DFT results

With RPBE, we obtain for antiperovskite Sr3SnO (Pm-3m, No. 221) a N adsorption energy (RPBE) of 0.47 eV.